{"compound": "ZrPd15In4", "space_group": "P4/mmm", "method": "r2SCAN", "R at λ = 450 nm [%]": 59, "R at λ = 550 nm [%]": 64, "R at λ = 633 nm [%]": 66, "R at λ = 650 nm [%]": 65}
{"compound": "BiNiIn2S6", "space_group": "P21/m", "method": "r2SCAN+rVV10", "average Bader volume per Bi atom [Å^3]": 22.7, "average Bader volume per Ni atom [Å^3]": 12.0, "average Bader volume per In atom [Å^3]": 15.1, "average Bader volume per S atom [Å^3]": 27.2}
{"compound": "Au6Y5La", "space_group": "#65", "method": "r2SCAN", "Au 5d orbital occupancy per atom": 9.6, "band center ε_5d − E_F of occupied Au states [eV]": -5.01}
{"compound": "Na4HgF7", "space_group": "Cm", "method": "r2SCAN", "absolute value of the spin moment μ_S at the Hg site (SOC included) [μ_B]": 0.20, "total spin mag. moment incl. SO coupling [μB per formula unit]": 0.98}
{"compound": "Ta2ZnO6", "space_group": "#150", "system": "absolute temperature 600 K", "method": "r2SCAN", "lattice thermal conductivity (k_L) [W/(m K)]": 2.9, "lattice thermal conductivity without isotope scattering [W/(m K)]": 2.9, "lattice thermal conductivity κ_L for 100 nm grains [W/(m K)]": 2.4, "lattice thermal diffusivity α_L [mm²/s]": 0.85, "constant-volume volumetric heat capacity ρc_v [MJ/(m³ K)]": 3.45, "heat-capacity-weighted mean anharmonic linewidth relative to frequency (%)": 5.8}
{"compound": "Np2Cs2S5", "space_group": "#64", "method": "r2SCAN+rVV10", "energy above the convex hull [meV per atom]": 8, "crystal binding energy relative to isolated atoms [eV per atom]": 4.73, "ρ_calc [g/cm³]": 6.07, "formation energy with SOC [eV per atom]": -1.746}
{"compound": "PdNiF4", "space_group": "#14", "method": "r2SCAN", "atomic volume [A^3/atom]": 11.3}
{"compound": "Nd3WO9B", "space_group": "#173", "method": "r2SCAN", "remark": "4f levels left out", "energy above the convex hull [meV per atom]": 0.0, "ρ_calc [g/cm³]": 7.05, "formation energy with SOC [eV per atom]": -3.257}
{"compound": "GeNb3S6", "space_group": "#182", "method": "r2SCAN+rVV10", "G [GPa]": 52, "Young modulus [GPa]": 125}
{"compound": "MgTe0.1875Se0.8125/CdTe0.1875Se0.8125 heterostructure, strained to GaSb (001)", "method": "HSE06 + spin-orbit coupling", "conduction band discontinuity ΔE_c (positive if higher in CdTe0.1875Se0.8125) [eV]": -1.156, "valence band discontinuity ΔE_v (positive if higher in MgTe0.1875Se0.8125) [eV]": -0.616, "calculated band gap of MgTe0.1875Se0.8125 [eV]": 2.961, "calculated band gap of CdTe0.1875Se0.8125 [eV]": 1.189}
{"compound": "Mg2LiSbP", "space_group": "#71", "method": "rev-vdW-DF2", "calculated bandgap energy [eV]": 0.00}
{"compound": "NbKCs2Te4", "space_group": "#121", "method": "r2SCAN+rVV10", "atomic volume [A^3/atom]": 43.6}